GGA-PBEsol predicts that CsRbSnI6 (F-43m) has a unit cell volume (Z = 4) of 1525 Å³ and a volume per atom of 42.37 Å³.
GGA-PBE predicts that sulvanite-type copper tantalum selenide has a cell volume of 188.2 Å³ and a number of atoms in the cell of 8.
GGA-PBEsol predicts that NaLaHfTiO6 (F-43m) has a unit cell volume of 501.8 Å³ and a number of atoms in the cell of 40.
r2SCAN+U+rVV10 predicts that Ca2PN3 (Cmce) has a volume of the unit cell (Z = 8) of 596.2 Å³.
MS1 gives MgTaCo2 (Fm-3m) a unit cell volume of 215.8 Å³ and a number of atoms in the cell of 16.
r²SCAN gives Sr4GeSi3 (Pmm2) a unit cell volume of 223.6 Å³, a number of formula units Z of 1 and a volume per atom of 27.95 Å³.
GGA-PBE predicts that hexagonal lithium phosphide has a unit cell volume of 117.0 Å³ and a number of formula units Z of 2.
MACE-MPA-0 (machine-learned potential) predicts that W3ReMn8 (P3m1) has a volume of the unit cell of 148.8 Å³, a number of atoms in the cell of 12 and a volume per atom of 12.40 Å³.